Simulation summary

Crystal  Symmetry  Theory  Remark  Result  measured
NaLiCrO4  Cmcm  hybrid DFT (HSE06)  -  calculated direct band gap 4.15 eV  -
TiO2  Fd-3m  GFN1-xTB (tight binding)  doubtful  harmonic mean of the directional hole effective masses 2.284 m_0  TiO2 (anatase, I41/amd): hole mass 0.8 m_e
Na2PbCl6  R-3  hybrid DFT (HSE06)  -  calculated direct band gap 2.91 eV  -
ordered Zn0.5Cd0.5O  P-4m2  SevenNet-0 (machine-learned potential)  -  enthalpy of formation -1.23 eV/atom  -
AlTiTaO6  P312  hybrid DFT (HSE06)  -  calculated E_gap 4.03 eV  -
Ga3SbAs2  P3m1  PBE0  -  calculated E_gap 0.49 eV  -
YTe  P-6m2  DFT (r2SCAN)  -  density of states within about 0.2 eV of the Fermi energy 1.284 states/eV per atom; average electron speed at the Fermi level 2.819 10⁵ m/s  -
ordered Na0.5Li0.5ScO2  R-3m  DFT (r2SCAN)  -  enthalpy of formation -3.16 eV/atom  -
15R-SiC  -  DFT (PBE)  -  volumetric mass density 3.09 g/cm3; energy above the lowest-energy combination of other phases 141 meV atom⁻¹; crystal binding energy relative to isolated atoms 6.27 eV/atom  density 3.21 g/cm³ (15R); SiC (phase not stated): cohesive energy 295 kcal/mol (four-coordinate structure)
AlIrAgCu  P3m1  DFT (PBEsol)  -  volume 14.2 Å3/atom  -
ordered In0.5Al0.5As0.5Sb0.5  P3m1  DFT (PBEsol)  -  GH 26.35 GPa; Hill Young's modulus EH 68.05 GPa; C11 92.77 GPa; C12 39.39 GPa; C13 28.38 GPa; C33 111.2 GPa  -
TlCuMnS2  Cc  DFT (r2SCAN)  -  calculated E_gap 1.28 eV  -
AlBNP  P3m1  PET-MAD-S 1.6+D3(BJ) (machine-learned potential)  -  lowest optical-branch frequency at the BZ center (negative for an imaginary mode) 196.7 cm-1  -
ordered Sn0.5Ge0.5S  Pmc21  r2SCAN+rVV10  -  volumetric mass density 4.68 g/cm3; energy above the lowest-energy combination of other phases 20 meV atom⁻¹; crystal binding energy relative to isolated atoms 3.81 eV/atom  -
BiMgO2Cl  I4mm  a learned potential, on a structure that the potential relaxed and DFT didn't  -  volume after relaxation with a machine-learning interatomic potential instead of DFT 16.66 Å3/atom; E_f (MLIP energy and geometry, not DFT-relaxed) -1.884 eV/atom; MLIP energy above competing phases (MLIP-relaxed structure, no DFT relaxation) 146 meV atom⁻¹  -
rock-salt CaS  Fm-3m  DFT-LDA  -  calculated E_gap 2.17 eV  band gap 4.4 eV